Computed values

crystal	space group	theory	result
AgVICl$_6$	P1	r²SCAN+rVV10	spontaneous magnetization 0.048 T
La$_3$FeWO$_6$S$_3$	P6$_3$/m	r2SCAN	La 5d orbital occupancy per atom 1.2; DOS-weighted average of E − E$_{VBM}$ over occupied La 5d states -3.61 eV; La 4f orbital occupancy per atom 0.2; DOS-weighted average of E − E$_{VBM}$ over occupied La 4f states -2.51 eV; Fe 3d orbital occupancy per atom 6.2; DOS-weighted average of E − E$_{VBM}$ over occupied Fe 3d states -4.15 eV